hexagonal Mn3Ga by LDA, by a search for non-collinear orders → net moment with spins free to turn 0.00 μB per formula unit
FeGaO3 [P63/mmc] by r²SCAN+U, by a search for non-collinear orders → net moment with spins free to turn 0.00 μB per formula unit
CuSe2O5 [No. 15] by r²SCAN+U+rVV10, by a search for non-collinear orders → net moment with spins free to turn 0.00 μB per formula unit